orthorhombic La2MnRh4B4 (Fmmm) was studied in r2SCAN, where its energy of formation equals -0.6 eV per atom.